DFT results

With r2SCAN+rVV10, we obtain for Rb6BaI8 (space group Fm-3m) an energy above hull of 27 meV/atom, a cohesive energy of 3.02 eV/atom, a density of 3.56 g/cm³ and a formation energy with spin-orbit coupling of -1.750 eV/atom.

Calculations on LiBaHf2F11 (space group I4/m) with r2SCAN yield an energy above hull of 0.0 meV/atom, a cohesive energy of 5.78 eV/atom, a density of 6.32 g/cm³ and a formation energy with spin-orbit coupling of -4.038 eV/atom.